formula & symmetry & method & remark & result \\
\hline
PdCuPSeS & #36 & r²SCAN & - & conventional cell volume 354.6 Å³; number of atoms in the cell 20; volume per atom 17.73 Å³ \\
BeV2SiO8 & P-4 & r²SCAN & - & conventional cell volume 206.9 Å³; number of atoms in the cell 12 \\
Cd3SeS2 & #43 & r²SCAN & - & unit cell volume 2542 Å³; number of atoms in the cell 96 \\
TiNiGe2 & #31 & MACE-MPA-0 (machine-learned potential) & - & cell volume V (8 atoms) 118.8 Å³ \\
HgCl & #141 & PBE & doubtful: it relaxed to a cell whose proportions differ from the given one's by over 8% & unit cell volume (16 atoms) 495.0 Å³ \\
TiP & #160 & r²SCAN & - & unit cell volume (hexagonal axes, 12 atoms) 186.2 Å³; volume per atom 15.51 Å³ \\
CoNiGe & #194 & r²SCAN & - & cell volume V (6 atoms) 69.66 Å³ \\
Rb3Mg4Sb5O18 & #150 & r²SCAN+rVV10 & - & cell volume 491.7 Å³; number of atoms in the cell 30 \\
KLiTe & #129 & r²SCAN+rVV10 & - & conventional cell volume (6 atoms) 177.2 Å³ \\
ZnGeF6 & #148 & r²SCAN & - & unit cell volume (hexagonal axes, 24 atoms) 283.0 Å³ \\
Zr4V4Ge3Si & #6 & r²SCAN & - & cell volume V (12 atoms) 202.6 Å³ \\
YIn3 & #139 & LDA & - & unit cell volume (Z = 2) 186.7 Å³ \\
TiNbO4 & #65 & LDA & - & unit cell volume 129.6 Å³; number of atoms in the cell 12 \\
RbICl2 & #166 & rMS-RPBEl & - & cell volume V (hexagonal axes) 512.5 Å³; number of formula units Z 3; volume per atom 42.71 Å³ \\
ZrNb2MoS8 & #8 & r²SCAN+D3(BJ) & - & volume of the conventional unit cell (24 atoms) 473.8 Å³; volume per atom 19.74 Å³ \\
CuSnBi & #215 & TM & - & unit cell volume (12 atoms) 281.1 Å³; volume per atom 23.42 Å³ \\
TaSbO5 & #38 & PET-OMAD-S (machine-learned potential) & - & unit cell volume 193.4 Å³; number of atoms in the cell 14 \\
BaCu2GeS4 & P3121 & RPBE & - & unit cell volume (Z = 3) 553.2 Å³; volume per atom 23.05 Å³ \\
BiSc3Se2Te4 & #160 & PBE+D3(BJ) & - & conventional cell volume (hexagonal axes, Z = 3) 840.5 Å³; volume per atom 28.02 Å³ \\
Li2Ga2S3Te & #5 & HSE06 & - & cell volume V 354.7 Å³; number of formula units Z 2; volume per atom 22.17 Å³ \\
Mg2Sc2Pt3 & #166 & PET-OMAD-S (machine-learned potential) & - & unit-cell volume (hexagonal axes, Z = 3) 383.4 Å³ \\
Pb4HgS5 & I4 & r²SCAN & - & volume of the conventional unit cell 515.2 Å³; number of formula units Z 2; volume per atom 25.76 Å³ \\
Hf2ReOs & #225 & r²SCAN & - & unit cell volume (Z = 4) 274.9 Å³ \\
CaGa2S2Se2 & #66 & optB88-vdW & - & conventional cell volume (Z = 4) 676.0 Å³; volume per atom 24.14 Å³ \\
NaCuS & P4/nmm & PBEsol+D3(BJ) & - & unit cell volume (Z = 2) 92.80 Å³ \\
ZnIn3S4 & #166 & r²SCAN & - & unit-cell volume (hexagonal axes, Z = 6) 1284 Å³; volume per atom 26.74 Å³ \\
KPt & Cmcm & PBE & - & volume of the unit cell 260.7 Å³; number of formula units Z 4 \\
HfNi2As2 & #164 & r²SCAN & - & volume of the conventional unit cell 79.07 Å³; number of formula units Z 1 \\
Al6As5Sb & #156 & MACE-MPA-0+D3(BJ) (machine-learned potential) & - & conventional cell volume (Z = 1) 283.0 Å³; volume per atom 23.58 Å³ \\
Ca2ZrTiO6 & #99 & rigid-ion Morse (force field) & doubtful: it relaxed to a cell whose proportions differ from the given one's by over 8% & unit-cell volume 128.4 Å³; number of formula units Z 1 \\
Ni4SnAs3 & Imm2 & r²SCAN & - & conventional cell volume (Z = 2) 235.4 Å³ \\
Ga2AlInS6 & #8 & PBE & - & unit cell volume (20 atoms) 447.1 Å³; volume per atom 22.36 Å³ \\